formula; space group; method; result
BiGaTeO6; #163; HSE06; "unit cell volume 230.8 Å³; number of atoms in the cell 18; volume per atom 12.82 Å³"
CrCo3Ni; #2; r2SCAN; "unit cell volume (10 atoms) 110.2 Å³; volume per atom 11.02 Å³"
BSe; #166; r2SCAN+rVV10; unit cell volume (hexagonal axes, 12 atoms) 194.9 Å³
Nb4Pt; #12; HSE06; "unit cell volume (10 atoms) 170.5 Å³; volume per atom 17.05 Å³"
Ca2AgAu3Sn4; #115; r2SCAN; "unit cell volume (Z = 1) 241.9 Å³; volume per atom 24.19 Å³"
TaMo2N3; #162; PBEsol; "unit cell volume 120.7 Å³; number of atoms in the cell 12"
BaMn2As2; #139; r2SCAN; "unit cell volume (Z = 2) 234.1 Å³; volume per atom 23.41 Å³"
Rb3Co3F14; C2/m; r2SCAN+U; unit cell volume (Z = 2) 624.0 Å³
Cu4SnP4; P-43m; PBE; unit cell volume (Z = 1) 168.1 Å³
Ga2Al3P5; C2; PBEsol; "unit cell volume 406.5 Å³; number of formula units Z 2"
Sc3Ru2NiSn3; P-62m; PET-OMat-S (machine-learned potential); unit cell volume (Z = 1) 166.2 Å³
Ag2AsSe3; #44; PBEsol; "unit cell volume 299.2 Å³; number of atoms in the cell 12"
Ni2Ag3Cu2Ga; #47; PBE; unit cell volume (Z = 1) 113.5 Å³
Ni3Cu7; #8; EAM (force field); unit cell volume (Z = 2) 234.8 Å³
Sr3Mg2Al4; #12; SevenNet-0 (machine-learned potential); "unit cell volume (18 atoms) 518.0 Å³; volume per atom 28.78 Å³"
Cs2C12Te3; #10; r2SCAN+rVV10; "unit cell volume 723.2 Å³; number of atoms in the cell 34"
Si3GeSn2; #44; r2SCAN; unit cell volume (12 atoms) 299.4 Å³
ZrTiO4; #113; rigid-ion Morse (force field); "unit cell volume 139.4 Å³; number of atoms in the cell 12"
ZrTiSi; #129; r2SCAN; "unit cell volume 105.7 Å³; number of formula units Z 2"
Fe2CoPd2Ni; #99; PBEsol; "unit cell volume (Z = 1) 73.72 Å³; volume per atom 12.29 Å³"
CsY2TlS4; #187; MACE-MPA-0 (machine-learned potential); "unit cell volume (8 atoms) 224.8 Å³; volume per atom 28.10 Å³"
HfZr5C4N2; C2/m; PBEsol; "unit cell volume 296.9 Å³; number of formula units Z 2"
Li2ThN2; P-3m1; PBEsol; "unit cell volume 63.75 Å³; number of formula units Z 1"
Ta3NbN5; #8; MACE-MPA-0 (machine-learned potential); "unit cell volume 204.8 Å³; number of atoms in the cell 18; volume per atom 11.38 Å³"